{"compound": "La-Co-Bi compound La7Co2Bi3", "space_group": "Cmmm", "method": "r²SCAN+rVV10", "V_zz at the Co nucleus [×10²¹ V/m²]": -7.68, "η_Q(Co)": 0.58, "magnitude of C_Q(Co) [MHz]": 78.0, "position of the highest-frequency peak in the cobalt NQR spectrum [MHz]": 16.1}